DFT results

We ran r²SCAN+rVV10 shifted to the HSE06 gap on orthorhombic K$_2$LiPS$_4$ (Fddd) and found that its zero-frequency electronic refractive index is 1.93, its optical dielectric constant is 3.72, its index of refraction at 589 nm is 1.98, its zero-frequency electronic birefringence Δn(0) is 0.018, its Δn at 589 nm is 0.021 and its reciprocal dispersive power is 23.

When Cs₂TiI₄Cl₂ (C2/m) is calculated with r²SCAN+rVV10 shifted to the HSE06 gap, the zero-frequency electronic refractive index is 2.19, the optical dielectric constant is 4.78, the index of refraction at 589 nm is 3.28, the zero-frequency electronic birefringence Δn(0) is 0.226, the Δn at 589 nm is 2.167 and the threshold energy for direct absorption of 1 per micrometer is 2.06 eV.

When hexagonal ordered WTe$_{0.5}$S$_{1.5}$ (P-6m2) is calculated with r²SCAN+rVV10 shifted to the HSE06 gap, the zero-frequency electronic refractive index is 3.66, the optical dielectric constant is 13.4, the index of refraction at 589 nm is 3.86, the zero-frequency electronic birefringence Δn(0) is 0.851, the Δn at 589 nm is 0.714 and the threshold energy for direct absorption of 1 per micrometer is 1.10 eV.

When tetragonal Ba$_2$NpO$_4$ (I4/mmm) is calculated with r²SCAN shifted to the HSE06 gap, the zero-frequency electronic refractive index is 1.99, the optical dielectric constant is 3.96, the index of refraction at 589 nm is 2.05, the zero-frequency electronic birefringence Δn(0) is 0.040, the Δn at 589 nm is 0.031 and the threshold energy for direct absorption of 1 per micrometer is 3.15 eV.